## HfZrO4 (P21)
r2SCAN results
cell volume V (12 atoms): 135.1 Å³
volume per atom: 11.26 Å³